DFT results

Calculations on InMoO4 in P2_1/c, monoclinic with r2SCAN+U yield a unit cell volume (24 atoms) of 288.2 Å³ and a volume per atom of 12.01 Å³. With SCAN+rVV10, we obtain for Sc2ZrAs3 in I4/mmm a conventional cell volume of 242.3 Å³ and a number of formula units Z of 2. With r2SCAN meta-GGA, we obtain for Hf3Mo2C3N2 in I4/mmm a unit cell volume (Z = 2) of 227.2 Å³. With PET-OMat-S (machine-learned potential), we obtain for AuZn2 in Fm-3m, cubic a cell volume V (Z = 4) of 228.6 Å³. With rVV10, we obtain for carbon dioxide in R-3m, rhombohedral (remark: doubtful: two programs disagree under rVV10) a unit cell volume (hexagonal axes, Z = 3) of 126.6 Å³. With r2SCAN meta-GGA, we obtain for ScPd2Tl in Fm-3m, cubic a unit cell volume (16 atoms) of 285.8 Å³. With r2SCAN meta-GGA, we obtain for HgBeTe2 in I-42d, tetragonal a cell volume (Z = 4) of 450.9 Å³. Calculations on LiGaC in F-43m, cubic with DFT (PBEsol) (remark: doubtful) yield a volume of the conventional unit cell of 120.0 Å³ and a number of formula units Z of 4. With r2SCAN meta-GGA, we obtain for gamma-TiCu a unit cell volume (Z = 2) of 56.60 Å³ and a volume per atom of 14.15 Å³. With r2SCAN meta-GGA, we obtain for PaRu2Ga in P4/mmm, tetragonal a unit cell volume (Z = 1) of 66.16 Å³ and a volume per atom of 16.54 Å³. Calculations on carbon bisulfide in P4_2/mnm, tetragonal with r2SCAN+D3(BJ) yield a cell volume of 161.6 Å³ and a number of atoms in the cell of 6. With r2SCAN+D3(BJ), we obtain for Lu4SiGe3O14 in R-3m, rhombohedral a conventional cell volume (hexagonal axes) of 688.0 Å³ and a number of atoms in the cell of 66. With PBE+U, we obtain for GdHfF7 in P21 a cell volume of 294.7 Å³, a number of atoms in the cell of 18 and a volume per atom of 16.37 Å³. With r2SCAN meta-GGA, we obtain for Y6In2Ga in P-62m, hexagonal a unit cell volume (Z = 1) of 258.2 Å³. With MACE-MPA-0 (machine-learned potential), we obtain for Cd2HgZn2S5 in R3m, rhombohedral a cell volume V (hexagonal axes) of 718.4 Å³ and a number of formula units Z of 3. With PET-MAD-S 1.6 (machine-learned potential), we obtain for Ti2WGe6 in C222 a volume of the conventional unit cell (Z = 2) of 277.2 Å³. Calculations on AlGe2As in Pmn2_1, orthorhombic with r2SCAN+rVV10 yield a unit cell volume of 182.8 Å³, a number of atoms in the cell of 8 and a volume per atom of 22.85 Å³. With DFT-LDA, we obtain for Sc2GaAlN4 in C2/m, monoclinic a unit cell volume of 156.5 Å³ and a number of formula units Z of 2. Calculations on PdCuSb2 in P-3m1, trigonal with r2SCAN+SOC yield a unit cell volume (4 atoms) of 80.30 Å³ and a volume per atom of 20.07 Å³. Calculations on AlSBr in C2/m, monoclinic with r2SCAN+D3(BJ) yield a cell volume of 313.0 Å³, a number of atoms in the cell of 12 and a volume per atom of 26.08 Å³. With PET-MAD-S 1.6 (machine-learned potential), we obtain for YLuCl5F in I4mm, tetragonal a unit cell volume (16 atoms) of 517.9 Å³. Calculations on Ta3Nb3AsP5 in Cm, monoclinic with DFT (PBEsol) yield a cell volume of 378.3 Å³, a number of atoms in the cell of 24 and a volume per atom of 15.76 Å³. Calculations on Pm31CdN31S in Cm, monoclinic with HSEsol yield a cell volume V (128 atoms) of 2086 Å³. Calculations on HfZrTiS6 in P312, trigonal with DFT-LDA yield a cell volume of 178.0 Å³ and a number of atoms in the cell of 9. Calculations on TaW3Rh2 in Cmmm, orthorhombic with r2SCAN meta-GGA yield a unit cell volume (Z = 2) of 185.3 Å³ and a volume per atom of 15.44 Å³. Calculations on CaMgH4 in P4/mmm, tetragonal with PET-MAD-S 1.6 (machine-learned potential) yield a unit-cell volume of 64.10 Å³ and a number of atoms in the cell of 6. With r2SCAN+U+rVV10, we obtain for MnCO3·2H2O in C2/c a unit cell volume (44 atoms) of 368.7 Å³. Calculations on Pd3Al in P6_3/mmc, hexagonal with HSE06 hybrid DFT yield a cell volume V of 116.5 Å³ and a number of atoms in the cell of 8. With r2SCAN meta-GGA, we obtain for barium triselenide in P-42_1m, tetragonal a cell volume of 232.0 Å³ and a number of atoms in the cell of 8. Calculations on LiCuClBr in P3m1, trigonal with DFT (PBEsol) yield a unit-cell volume (Z = 1) of 83.30 Å³. Calculations on YAgS2 in C2 with PET-OMat-S+D3(BJ) (machine-learned potential) yield a conventional cell volume (Z = 2) of 171.2 Å³ and a volume per atom of 21.40 Å³. Calculations on Ti2PdZn in P4/mmm, tetragonal with MACE-MPA-0 (machine-learned potential) yield a volume of the unit cell (Z = 1) of 63.00 Å³.